Calculated properties

Compound & Symmetry & System & Functional & Highest power factor over relaxation time (300 K) [×10¹⁰ W/(m K² s)] & Highest power factor over relaxation time (600 K) [×10¹⁰ W/(m K² s)] & Highest power factor over relaxation time (900 K) [×10¹⁰ W/(m K² s)] \\
\hline
monoclinic SrCuSbTe$_{3}$ & P2$_{1}$/m, No. 11 & electron transport & HSE06+SOC & 4.4 & 10 & 16 \\